First-principles data

TbYbS3 in Cmcm
functional: r2SCAN
abs(m$_s$) on Yb (SOC, no Tb-4f moments): 0.62 μB